amorphous SiO2/largely crystalline HfO2 with an oxide layer of 75% Ge and 25% Sc was studied in r2SCAN with HSE06's opening (remark: a learned potential made the glass), where its theoretical slab band gap equals 4.826 eV.